DFT results

crystal; symmetry; theory; result
KGeP; P3m1; r2SCAN; cell volume (Z = 1) 75.70 Å³
calcite-type indium(III) borate; -; r2SCAN+rVV10; unit cell volume (hexagonal axes, Z = 6) 312.0 Å³
PdPtSi2; Pmn2_1; SevenNet-l3i5 (machine-learned potential); "unit-cell volume 122.0 Å³; number of atoms in the cell 8"
KPtTl2; R-3m; r2SCAN+rVV10; "unit cell volume (hexagonal axes) 356.4 Å³; number of atoms in the cell 12; volume per atom 29.70 Å³"
CaHfN2; P4/nmm; PET-OMat-S (machine-learned potential); "unit cell volume 127.3 Å³; number of atoms in the cell 8; volume per atom 15.91 Å³"
ordered Ga0.25Sc0.5Al0.25N; P2/m; r2SCAN; cell volume V (8 atoms) 81.19 Å³
TlYbS2; P63/mmc; SCAN+rVV10; "cell volume V 196.7 Å³; number of atoms in the cell 8; volume per atom 24.58 Å³"
ordered Sn0.75Si0.25; P-4m2; PBEsol; "cell volume V 122.9 Å³; number of atoms in the cell 4"
Cd5Hg2Se2Te5; R3m; SevenNet-l3i5+D3(BJ) (machine-learned potential); "unit cell volume (hexagonal axes) 1390 Å³; number of formula units Z 3; volume per atom 33.10 Å³"
TiRu3; I4/mmm; r2SCAN; unit cell volume (Z = 2) 112.3 Å³
VCr2GaO6; C2; PBE+U; "unit cell volume 414.0 Å³; number of atoms in the cell 40"
AgGa5Al2; P1; r2SCAN; "volume of the conventional unit cell 141.4 Å³; number of formula units Z 1; volume per atom 17.68 Å³"
MgHfWO6; R3; r2SCAN; unit cell volume (hexagonal axes, Z = 3) 331.3 Å³
LuSbI6; C2; r2SCAN+D3(BJ); "cell volume 670.5 Å³; number of atoms in the cell 16"
ZrMo2O8; C2/c; PET-MAD-S 1.6 (machine-learned potential); "cell volume V 572.7 Å³; number of formula units Z 4"
MgCd2Zn3O6; Cm; SevenNet-l3i5 (machine-learned potential); unit cell volume (Z = 2) 331.7 Å³